At the GFN1-xTB (tight binding) level, indium mononitride (-3% biaxial strain in the (0001) plane) shows an energy relative to the unstrained cell of 13.51 meV/atom and a mean in-plane stress, positive in tension of -4.269 GPa.

According to r2SCAN meta-GGA, NaNCO [R3m] (+2.4% biaxial strain in the (0001) plane) has an energy relative to the unstrained cell of 1.802 meV/atom and a mean in-plane stress, positive in tension of 0.978 GPa.

At the PET-OMat-S (machine-learned potential) level, potassium metatantalate [Pm-3m] (+1.2% biaxial strain in the (001) plane) shows an energy relative to the unstrained cell of 5.148 meV/atom and a mean in-plane stress, positive in tension of 5.105 GPa.

According to MACE-MPA-0 (machine-learned potential), ordered Ge0.75Si0.25 [P-4m2] (-3% biaxial strain in the (001) plane) has an energy relative to the unstrained cell of 15.30 meV/atom and a mean in-plane stress, positive in tension of -3.651 GPa.

At the DFT (PBEsol) level, α-dilithium oxide (-3% biaxial strain in the (001) plane) shows an energy relative to the unstrained cell of 10.75 meV/atom and a mean in-plane stress, positive in tension of -7.568 GPa.

According to PET-MAD-S 1.6+D3(BJ) (machine-learned potential), brucite-type H2CdO2 (-1.6% biaxial strain in the (0001) plane) has an energy relative to the unstrained cell of 2.476 meV/atom and a mean in-plane stress, positive in tension of -2.580 GPa.

At the DFT (PBEsol) level, rock-salt lead monoselenide (-2% uniaxial strain along [001]) shows an energy relative to the unstrained cell of 5.349 meV/atom and a uniaxial stress, positive in tension of -3.101 GPa.

At the rSCAN level, ordered AlAs0.5Sb0.5 [P-4m2] (+1% biaxial strain in the (001) plane) shows an energy relative to the unstrained cell of 1.608 meV/atom and a mean in-plane stress, positive in tension of 0.991 GPa.

According to modified Tersoff (force field), hexagonal diamond Si [P63/mmc] (+1.5% uniaxial strain along [11-20], other dimensions held) has an energy relative to the unstrained cell of 2.789 meV/atom and a uniaxial stress, positive in tension of 2.953 GPa.

According to DFT (PBE), Mg2Si [Fm-3m] (+1.2% uniaxial strain along [111]) has an energy relative to the unstrained cell of 1.020 meV/atom and a uniaxial stress, positive in tension of 1.243 GPa.

According to PW91, HfSiC2 [P-4m2] (-0.75% biaxial strain in the (001) plane) has an energy relative to the unstrained cell of 1.294 meV/atom and a mean in-plane stress, positive in tension of -2.070 GPa.

At the spline MEAM (force field) level, W [Im-3m] (-1% biaxial strain in the (001) plane) shows an energy relative to the unstrained cell of 5.932 meV/atom and a mean in-plane stress, positive in tension of -5.964 GPa.

At the DFT (PBEsol) level, marcasite-type iron diselenide (-2% uniaxial strain along [001]) shows an energy relative to the unstrained cell of 4.506 meV/atom and a uniaxial stress, positive in tension of -4.445 GPa.

According to PET-MAD-S 1.6 (machine-learned potential), ordered In0.5Ga0.5N [P3m1] (+2.4% uniaxial strain along [1-100], other dimensions held) has an energy relative to the unstrained cell of 5.934 meV/atom and a uniaxial stress, positive in tension of 5.878 GPa.

At the PET-OMAD-S (machine-learned potential) level, magnesium germanium nitride [R-3m] (+1.6% uniaxial strain along [0001]) shows an energy relative to the unstrained cell of 3.294 meV/atom and a uniaxial stress, positive in tension of 6.964 GPa.

According to PBEsol+D3, zinc monoxide (-1% uniaxial strain along [0001]) has an energy relative to the unstrained cell of 0.636 meV/atom and a uniaxial stress, positive in tension of -1.646 GPa.

At the DFT (PBE) level, tetragonal lead(II) titanate [P4mm] (+2.4% uniaxial strain along [100], other dimensions held) shows an energy relative to the unstrained cell of 3.769 meV/atom and a uniaxial stress, positive in tension of 3.861 GPa.

According to PET-OMAD-S (machine-learned potential), epsilon-TiH2 [I4/mmm] (+2.25% shear strain between [001] and [110]) has an energy relative to the unstrained cell of 0.312 meV/atom and a shear stress of 0.598 GPa.

At the PW91 level, a sheet of GeSSe (-2.4% uniaxial strain in its plane, at right angles to a shortest lattice vector) shows an energy relative to the unstrained cell of 3.889 meV/atom and a uniaxial stress, positive in tension of -1.479 N/m.

According to PET-OMat-S (machine-learned potential), cubic boron monoarsenide (+3% biaxial strain in the (001) plane) has an energy relative to the unstrained cell of 20.55 meV/atom and a mean in-plane stress, positive in tension of 7.569 GPa.

At the PET-MAD-S 1.6 (machine-learned potential) level, zinc-blende GaSb [F-43m] (-2% biaxial strain in the (001) plane) shows an energy relative to the unstrained cell of 5.559 meV/atom and a mean in-plane stress, positive in tension of -1.604 GPa.

At the EAM (force field) level, palladium (+2.25% biaxial strain in the (001) plane, other dimensions held) shows an energy relative to the unstrained cell of 17.31 meV/atom and a mean in-plane stress, positive in tension of 7.788 GPa.

At the SevenNet-0 (machine-learned potential) level, ceria (ceric oxide) [Fm-3m] (-1% biaxial strain in the (001) plane) shows an energy relative to the unstrained cell of 2.796 meV/atom and a mean in-plane stress, positive in tension of -3.295 GPa.

According to DFT-LDA, B1 magnesium selenide (+5.4% shear strain between [110] and [001]) has an energy relative to the unstrained cell of 8.167 meV/atom and a shear stress of 2.473 GPa.

At the BLYP level, TiSiC2 [P-4m2] (+2% biaxial strain in the (110) plane) shows an energy relative to the unstrained cell of 5.976 meV/atom and a mean in-plane stress, positive in tension of 3.886 GPa.

According to PET-OMAD-S (machine-learned potential), CsBr2F [P4/mmm] (+3% biaxial strain in the (001) plane) has an energy relative to the unstrained cell of 5.139 meV/atom and a mean in-plane stress, positive in tension of 0.780 GPa.

At the MACE-MPA-0 (machine-learned potential) level, 4H-carborundum (+1.6% uniaxial strain along [1-100]) shows an energy relative to the unstrained cell of 3.472 meV/atom and a uniaxial stress, positive in tension of 6.626 GPa.

According to CHGNet 0.3.0 (machine-learned potential), ordered Mg0.5Zn0.5O [P-4m2] (-2% biaxial strain in the (100) plane) has an energy relative to the unstrained cell of 5.100 meV/atom and a mean in-plane stress, positive in tension of -3.261 GPa.

According to DFT (PBEsol), CaMg2Sb2 [P-3m1] (+0.5% biaxial strain in the (0001) plane) has an energy relative to the unstrained cell of 0.398 meV/atom and a mean in-plane stress, positive in tension of 0.475 GPa.

According to PET-OMat-S+D3(BJ) (machine-learned potential), zinc-blende ZnSe [F-43m] (-2% biaxial strain in the (001) plane) has an energy relative to the unstrained cell of 4.410 meV/atom and a mean in-plane stress, positive in tension of -1.591 GPa.

At the PET-OMat-S (machine-learned potential) level, SrGaSiH [P3m1] (+2.4% biaxial strain in the (0001) plane) shows an energy relative to the unstrained cell of 9.765 meV/atom and a mean in-plane stress, positive in tension of 3.284 GPa.

According to SevenNet-0+D3(BJ) (machine-learned potential), ordered Cd0.5Hg0.5Te [P-4m2] (+2% biaxial strain in the (100) plane) has an energy relative to the unstrained cell of 4.024 meV/atom and a mean in-plane stress, positive in tension of 0.883 GPa.